With r²SCAN, we obtain for the (001) surface plane of YbHCl [P4/nmm] (Cl-terminated, with Yb beneath) a surface energy per unit area of 0.14 J m-2.
With SevenNet-l3i5 (machine-learned potential), we obtain for the (010) surface plane of Ni5Pt6P [Immm] (film thickness 10.4 Å) a surface energy per unit area of 2.08 J m-2.
Calculations on the (10-17) surface plane of Mo3V2 [R-3m] with r²SCAN yield a surface energy per unit area of 3.36 J m-2.
Calculations on the (103) surface of BaOs2P2 [I4/mmm] (ending in Os over P) with r²SCAN yield a surface energy per unit area of 1.37 J m-2.
Calculations on the (021) surface plane of cementite (Fe3C) with r²SCAN yield a surface energy per unit area of 2.22 J m-2.
With r2SCAN+SOC, we obtain for the (001) surface of La3PSe2 [Immm] (19.2 Å film) a surface energy per unit area of 0.79 J m-2.
Calculations on the (10-12) surface plane of AlMgAgF6 [P-31c] (terminated by 3 F, with F beneath) with r²SCAN yield a surface energy per unit area of 0.52 J m-2.
Calculations on the (10-11) surface plane of AgBa3N [P63/mmc] with r²SCAN yield a surface energy per unit area of 0.30 J m-2.
With r2SCAN+rVV10, we obtain for the (100) surface plane of Bi14O34S5 [C2] (remark: may be polar) a surface energy per unit area of 0.56 J m-2.
With r2SCAN+rVV10, we obtain for the (10-12) surface plane of Bi2Sr3Ba3N2 [P63/mmc] a surface energy per unit area of 0.74 J m-2.
With r2SCAN+rVV10, we obtain for the (0001) surface plane of Sn2Bi2Te2Se3 [P-3m1] a surface energy per unit area of 0.15 J m-2.
With r²SCAN, we obtain for the (10-10) surface of Ni2Si3 [P63/mmc] (ending in half a plane of Si over NiSi) a surface energy per unit area of 1.60 J m-2.
Calculations on the (001) surface of TmPdGa2 [Cmcm] (ending in Ga over TmPd) with r²SCAN yield a surface energy per unit area of 1.54 J m-2.
Calculations on the (11-1) surface plane of PdTa11Si24 [C2] with r²SCAN yield a surface energy per unit area of 1.84 J m-2.
With PET-OMat-S (machine-learned potential), we obtain for the (010) surface plane of Ru2WV3 [Cmmm] (film thickness 12.7 Å) a surface energy per unit area of 2.84 J m-2.
With r²SCAN, we obtain for the (10-1) surface plane of Nb2HfO7 [C2/c] a surface energy per unit area of 0.96 J m-2.
With r²SCAN, we obtain for the (100) surface plane of Be2MgH6 [C2/c] a surface energy per unit area of 0.20 J m-2.
With r2SCAN+rVV10, we obtain for the (110) surface plane of YCsTe4 [P4/nbm] a surface energy per unit area of 0.44 J m-2.
With r²SCAN, we obtain for the (001) surface plane of Sn3Ge [P-4m2] a surface energy per unit area of 0.72 J m-2.
Calculations on the (001) surface plane of orthorhombic perovskite ZrCaS3 with r2SCAN+rVV10 yield a surface energy per unit area of 0.85 J m-2.
Calculations on the (110) surface plane of SnGa3Sr2 [Fmmm] with r²SCAN yield a surface energy per unit area of 0.82 J m-2.
With r²SCAN, we obtain for the (001) surface plane of BiBaCs [P4/nmm] a surface energy per unit area of 0.16 J m-2.
Calculations on the (210) surface plane of AlInY4Si4 [P4/m] with r²SCAN yield a surface energy per unit area of 1.06 J m-2.
With r²SCAN, we obtain for the (010) surface plane of BaSb2B4O12 [C2/c] (terminated by 2 O, with Ba (out of BaB2), 2 B (out of BaB2), 2 O and 2 O beneath) a surface energy per unit area of 1.39 J m-2.